Simulation summary

GGA-PBEsol run on Rb2PuCl6 (P-3m1, No. 164) finished: highest spin moment of any atom = 3.948 Bohr magnetons
r2SCAN+D3(BJ)-ATM run on ZrAgGa (I4mm) finished: ab-plane ρ × λ = 13.96 10⁻¹⁶ Ω m², out-of-plane (c-axis) ρλ product = 24.20 10⁻¹⁶ Ω m²
r2SCAN+rVV10 with HSE06 band edges run on BaThBr6 (Pmma, No. 51), K_Ba (remark: further charges may be stable) finished: zero-phonon energy for electron capture at a centre of charge 0 = 3.06 eV, E_rel (e⁻ capture at q = 0) = 1.12 eV, avg. phonon energy (e⁻ capture at q = 0) = 16 meV, lower limit on the Huang–Rhys factor for electron capture by a center of charge 0 = 67.8, classical electron capture barrier for charge state 0 = 0.85 eV, luminescence band maximum for radiative capture of an electron by the defect with charge 0 = 1.95 eV
HSE run on Sc2SeS2 (Immm), Mg on Sc's site (remark: further charges may be stable) finished: (-/+) transition level above the valence band = 0.14 eV, (-/+) transition level below the conduction band = 1.99 eV